Computed values

compound	symmetry	theory	result
SnHfCl6	P312	r2SCAN+rVV10	unit-cell volume (Z = 1) 237.1 Å³
Ni2CoRuSi8	P2/m	SevenNet-l3i5 (machine-learned potential)	unit cell volume 162.9 Å³; number of formula units Z 1
Hf3NbN4	C2/m	PBEsol	unit cell volume (16 atoms) 178.7 Å³
SnSi3Ge4	P-43m	AM05	volume of the conventional unit cell (8 atoms) 185.4 Å³
Pt3MgO6	Cmmm	HSE06	cell volume V (20 atoms) 221.0 Å³; volume per atom 11.05 Å³
Sr2LiAgIn4Si2	Amm2	PET-OMat-S (machine-learned potential)	unit-cell volume (20 atoms) 492.4 Å³
NbMgO3	P-1	r²SCAN	volume of the unit cell 110.7 Å³; number of atoms in the cell 10; volume per atom 11.07 Å³
MnFe3Al4	I4/mmm	r²SCAN	unit cell volume 205.3 Å³; number of formula units Z 2